Simulation summary

crystal, symmetry, method, result
CaZr2SO8, "Cmmm, No. 65", HISS, calculated minimum direct band gap 4.763 eV; directionally averaged hole effective mass (harmonic mean) 2.574 mₑ; Hill shear modulus 106.1 GPa; E_VRH 274.4 GPa; Poisson's ratio (Voigt–Reuss–Hill average) 0.293; polycrystalline longitudinal sound velocity 8.748 km s⁻¹
Rb2PoI6, "I4/m, No. 87", r2SCAN shifted to the HSE06 gap + SOC, refractive index perpendicular to the c axis at 589 nm 3.47; RI at 589 nm (along c) 3.49